Computed values

Ge7Si25 [P1], (-2 1 2) face, terminated by Ge2Si14 over Ge5Si11, from the bulk band edges; r2SCAN meta-GGA; surface electron affinity: 4.3 eV